First-principles data

* Na2AlGaSe4 (I-4): PBEsol total (electronic + ionic) dielectric constant 9.0
* Au3Ni (P4/mmm): WC E_form 0.04 eV/atom
* CsCrUO6 (P21/c): r²SCAN+U E_hull 0.0 meV per atom, crystallographic density Dx 5.49 g cm⁻³
* Ti3Ge(110) [I-4]/GaSb(110) [F-43m]: r²SCAN+rVV10 with HSE06 band edges (remark: this method failed a lab check: a barrier's change between two metals on one substrate) electron barrier height 0.568 eV, hole barrier height 0.0467 eV
* Ru2La2Ge2C (C2/m): r²SCAN ρλ product along the least favorable axis 39.5 ×10⁻¹⁶ Ω m²
* MgPt2In4 (R-3m): r²SCAN unscreened Drude plasma frequency ħω_p 5.80 eV, minimum principal-axis bare plasma energy ħω_p,min 3.79 eV, lowest plasmon frequency 12.75 eV, LSPR quality factor −ε′/ε″ (λ = 633 nm) 1.2, solar absorptance of an opaque sample 27 %, daylight transmittance of a 10 nm film 40 %
* Ga2Ni3Tm (P6/mmm): r²SCAN bulk modulus B0 144 GPa
* VSnMgF6 (P-31c): r²SCAN+U ratio of bulk modulus to shear modulus 3.06, P-wave velocity VP 5.12 km/s, speed of sound (transverse waves) 2.45 km/s, vm 2.75 km/s, Debye temperature θD 339 K, minimum lattice contribution to the thermal conductivity 0.95 W/(m K)
* Hg2AgBS4 (Pmn21): r²SCAN electric field gradient Vzz at Ag 4.13 ×10²¹ V/m², quadrupole asymmetry parameter for silver 0.33, quadrupole asymmetry parameter for boron 0.96
* Y2CaO4 (Cmcm), Y antisite on the Ca site (Y_Ca): HSE06 (remark: further charges may be stable) E(0/1+) - E_VBM 4.70 eV, E_CBM - E(0/1+) 0.02 eV
* InGaAs2(112) [P-4m2] [zincblende (110)]/CsPbBr3(110) [Pm-3m]: r²SCAN+rVV10 work of separation W_sep 0.44 J m-2, minimum atom–atom distance between film and substrate 2.72 angstrom, interfacial dipole 0.23 eV
* Rh4RuHf5 (P4/mmm): r²SCAN ρλ product along the least favorable axis 9.69 ×10⁻¹⁶ Ω m²
* BaNiO3-type TiBaSe3: r²SCAN+rVV10 (remark: has imaginary modes; may be too low, without LO-TO splitting) phonon cutoff frequency 356 cm⁻¹
* Zn2Ca (P6/mmm): r²SCAN absolute value of eQV_zz/h at the zinc nucleus 22.5 MHz, highest pure quadrupole resonance frequency of zinc 6.74 MHz
* Ba3Li4As4 (Immm), at a temperature of 300 K: r²SCAN frequency at 50% cumulative lattice thermal conductivity 40 cm⁻¹, frequency at 90% cumulative lattice thermal conductivity 100 cm⁻¹
* C4H6N2O3 (P212121): r²SCAN+rVV10 mean Bader basin volume V_Bader of C 7.5 Å3, mean Bader basin volume V_Bader of H 5.1 Å3, mean Bader basin volume V_Bader of O 16.4 Å3, mean Bader basin volume V_Bader of N 10.6 Å3
* ZnCu6NiSr2 (C2/m): r²SCAN real part of the relative permittivity at 633 nm -6.3, imaginary part of the relative permittivity at 633 nm 16
* CrScTe4 (Imma): r²SCAN+rVV10 absolute value of eQV_zz/h at the chromium nucleus 4.64 MHz, highest pure quadrupole resonance frequency of chromium 2.44 MHz
* GaFeY2C (P4/mmm): r²SCAN + spin-orbit coupling iron orbital moment m_orb for S ∥ c 0.058 Bohr magnetons
* CrInO3 (R-3): r²SCAN+U E_hull 42 meV per atom, crystallographic density Dx 6.36 g cm⁻³
* OsLaBa2O6 (Fm-3m): r²SCAN paramagnetic Curie temperature θp -332 K
* Al5Ru6Ti (Cmmm): PET-MAD-S 1.6 (machine-learned potential) frequency of the lowest Γ-point optical mode (negative values denote imaginary frequencies) 136.7 cm⁻¹
* Mg2Ir3Sb (P-3m1), neutral Sb vacancy, Sb-rich: r²SCAN (remark: ends as Ir on Sb's site beside a vacancy of Ir) formation energy E_f 1.38 eV
* BeRh5Mg2B2 (P4/mbm): r²SCAN bulk modulus B0 200 GPa